compound; symmetry; functional; remark; result
MgAl4; I4/m, tetragonal; r²SCAN; -; "elastic constant (C11) 117 GPa; elastic constant (C12) 50.0 GPa; elastic constant (C13) 62.5 GPa; elastic constant (C33) 110 GPa; elastic constant (C44) 45.0 GPa; elastic constant (C66) 36.9 GPa"
LiSr2NSe; P4/mmm, tetragonal; HSE06; -; calculated band gap 1.11 eV
La3P2S; P-3m1, trigonal; r2SCAN+rVV10; -; "states at the Fermi level per eV per atom of its element (La 5d) 0.42; states at the Fermi level per eV per atom of its element (La 4f) 0.065; states at the Fermi level per eV per atom of its element (P 3p) 0.067; states at the Fermi level per eV per atom of its element (S 3p) 0.040"
CsCeCuI6; C2, monoclinic; r2SCAN+rVV10; -; "energy above hull 76 meV/atom; cohesive energy 3.14 eV/atom; density 4.47 g/cm³; formation energy with spin-orbit coupling -1.134 eV/atom"
KPrSiS4; P21; r2SCAN+rVV10 and r2SCAN; -; "elastic constant (C11) 64.7 GPa; elastic constant (C12) 15.1 GPa; elastic constant (C13) 15.8 GPa; elastic constant (C22) 57.1 GPa; elastic constant (C23) 10.3 GPa; elastic constant (C33) 42.2 GPa"
LiCe2MnS5; Cmc21, orthorhombic; r²SCAN; -; magnetic moment 0.00 μB/atom
BaMgFeF7; P21/c, monoclinic; r2SCAN+U; -; "mean Bader basin volume (Ba) 23.4 Å³; mean Bader basin volume (Mg) 4.5 Å³; mean Bader basin volume (Fe) 7.2 Å³; mean Bader basin volume (F) 13.6 Å³"
amorphous Al–Ti–La–O (30.7 at.% Al, 5.4 at.% Ti, 2.7 at.% La and 61.1 at.% O); -; r2SCAN+rVV10; a learned potential made the glass; "electronic dielectric constant 3.29; static dielectric constant 12.1"